Calculated properties

1. quadruple perovskite Cu3Fe4O12Tb: r²SCAN+U (remark: 4f moments left out) magnetic moment per atom 0.00 Bohr magnetons per atom
2. Li2O4ScY [I-4m2]: r²SCANh magnetic moment per atom 0.00 Bohr magnetons per atom
3. BaMn3O4 [I-42m]: DFT (r2SCAN) magnetic moment per atom 0.00 Bohr magnetons per atom
4. FeLiO8V2Zn [P1]: r²SCAN+U magnetic moment per atom 0.00 Bohr magnetons per atom
5. Pt2CuSi6 [I4/mmm]: DFT (r2SCAN) magnetic moment per atom 0.00 Bohr magnetons per atom
6. La3MgO [Pm-3m]: DFT (r2SCAN) magnetic moment per atom 0.00 Bohr magnetons per atom
7. As2Rb2Zr [I-42d]: r²SCAN+rVV10 magnetic moment per atom 0.00 Bohr magnetons per atom
8. Bi4Cs2Hg3Pb [P-4m2]: DFT (r2SCAN) magnetic moment per atom 0.00 Bohr magnetons per atom
9. C4MoRuTh4 [Cmmm]: DFT (r2SCAN) magnetic moment per atom 0.00 Bohr magnetons per atom
10. C2ILa2 [P-1]: DFT (r2SCAN) magnetic moment per atom 0.00 Bohr magnetons per atom
11. Pb3WO6 [P21]: DFT (PBE) magnetic moment per atom 0.00 Bohr magnetons per atom
12. CuLa2O2P [P63/mmc]: DFT (PBE) magnetic moment per atom 0.00 Bohr magnetons per atom
13. B5Ru2W [P3m1]: DFT (r2SCAN) magnetic moment per atom 0.00 Bohr magnetons per atom
14. Ba2O7Pa2 [Fd-3m]: DFT (r2SCAN) magnetic moment per atom 0.00 Bohr magnetons per atom
15. BaMgS4Sn [Cc]: DFT (PBE) magnetic moment per atom 0.00 Bohr magnetons per atom
16. Cd3Ti2 [P-3m1]: r²SCAN+rVV10 magnetic moment per atom 0.00 Bohr magnetons per atom
17. chromium gallium carbide (Cr2GaC) [P63/mmc]: DFT (r2SCAN) magnetic moment per atom 0.00 Bohr magnetons per atom
18. sodium hexafluorogallate (Na3GaF6) [C2/m]: r²SCAN+U magnetic moment per atom 0.00 Bohr magnetons per atom
19. Hg2Y [P6/mmm]: DFT (r2SCAN) magnetic moment per atom 0.08 Bohr magnetons per atom
20. CuMn2Zn [Fm-3m]: DFT (r2SCAN) magnetic moment per atom 0.00 Bohr magnetons per atom
21. GeSe4SnSr [Cc]: r²SCAN+rVV10 magnetic moment per atom 0.00 Bohr magnetons per atom
22. LaIO4 [Pc]: r²SCAN+D4 magnetic moment per atom 0.00 Bohr magnetons per atom
23. NaSnN [P63mc]: vdW-DF-cx magnetic moment per atom 0.00 Bohr magnetons per atom
24. CHgSc2 [R-3m]: DFT (PBEsol) magnetic moment per atom 0.05 Bohr magnetons per atom